compound; symmetry; case; functional; remark; work function [eV]; experimental value
Ti-Pd-Al compound TiPdAl; P6_3/mmc; (10-10) slab, outermost layer PdAl, subsurface 2 Ti; r2SCAN meta-GGA; -; 4.8; -
Er4Pt9Al24; P-1; (010) surface, ending in 2 Al over Al, PtAl, Er, Al, Pt and 2 Al; r2SCAN meta-GGA; -; 4.4; -
Mn-Fe compound Mn17Fe12; I-43m; (110) slab; r2SCAN meta-GGA; -; 4.1; -
fcc platinum; -; (111) slab; r2SCAN meta-GGA; -; 5.8; work function 5.93 eV (fcc, single crystal, (111) face, field emission probe hole)
Sr2BiF2 (strontium bismuth fluoride); -; (101)-oriented slab, ~8 Å thick, indexed on the ordered crystal's axes, outermost F replaced by Cl; HSE06 hybrid DFT; doubtful: this k-mesh is coarse for a metal; 2.8; -
full-Heusler Ru2VGa; -; (111) slab, outermost layer Ga, subsurface Ru; r2SCAN meta-GGA; -; 5.0; -
DySe (dysprosium monoselenide); Fm-3m; (110) slab, outermost layer DySe, subsurface DySe; r2SCAN meta-GGA; -; 2.9; -
Mg-Au-Zn compound Mg4AuZn3; R-3m; (10-10) slab, t_film = 6.6 Å; r2SCAN meta-GGA; -; 4.0; -
B19 TiAu; Pmma; (101) surface, ending in half a plane of Au over Au; r2SCAN meta-GGA; -; 4.5; -
Ti2SSe3; -; sheet; rSCAN; -; 5.5; -
La4V5Si4O22; C2/m; (100) slab, outermost layer 2 O, subsurface 3 V; r2SCAN meta-GGA; -; 3.8; -
La3In5; Cmcm; (001) surface, ending in In over 2 La; r2SCAN meta-GGA; -; 3.5; -
RbBa3O2 (rubidium barium oxide); Cmcm; (110) slab; r2SCAN meta-GGA; -; 2.1; -
Ba3In2Ge2 (barium indium germanide); Immm; (100) slab, t_film = 8.9 Å; WC; -; 2.4; -
Ti2NbO; Cmmm; (021) surface; r2SCAN meta-GGA; -; 3.9; -
D019 WIr3; P6_3/mmc; (10-11) slab, t_film = 16.1 Å; HSE06 hybrid DFT; -; 4.8; -
Mn; P63/mmc; (0001) surface, 9.9 Å film; HSE06 hybrid DFT; -; 5.3; Mn (I-43m): work function 3.83 eV (average of many determinations)
YAuCuIn; F-43m; (110) surface, 9.5 Å film; rMS-RPBEl; -; 3.7; -
Hf4S (hafnium sulfide); P2/c; (001) slab, t_film = 8.6 Å; rMS-RPBEl; -; 3.1; -
La2PdAs2 (lanthanum palladium arsenide); P6_3/mmc; (0001) slab, outermost layer a half-occupied layer of La, subsurface PdAs; r2SCAN+rVV10; -; 2.0; -
Sr-Pt-In compound SrPtIn4; Cmcm; (010) slab, outermost layer a half-occupied layer of In, subsurface In; r2SCAN meta-GGA; -; 4.0; -
SrRuO3 (monostrontium ruthenate); C222_1; (001) slab, outermost layer a half-occupied layer of O, subsurface Ru; r2SCAN meta-GGA; -; 4.9; SrRuO3 (perovskite, Pnma): work function 5.2 eV
Y4CoPd; C2/c; (110) surface, 12.7 Å film; mBEEF; -; 3.3; -
CdSn2As2; R-3m; (10-11) surface, ending in Sn over As; r2SCAN+rVV10; -; 4.8; -